Simulation summary

| compound | space group | case | functional | (PF/τ)_max (600 K, abs(S) ≥ 100 μV/K) [×10¹⁰ W/(m K² s)] |
|---|---|---|---|---|
| InTaO4 (indium tantalate) | Cmmm, No. 65 | n-type carriers | HSE06+SOC | 12 |